Simulation summary

Formula  Space group  Functional  Remark  Log moment slope with log volume  Hydrostatic bulk modulus [GPa]
CCo2Pr2Si  Immm, No. 71  r2SCAN  4f moments left out  6.17  99.6
FePt3Si4Y2  P-4m2, No. 115  r2SCAN  -  3.30  141
C2FeGd  Amm2, No. 38  r2SCAN  -  0.38  139
Fe2Rh6Ir  C2/m  r2SCAN  -  1.30  250
V3PdN  Pm-3m  r2SCAN  -  2.56  207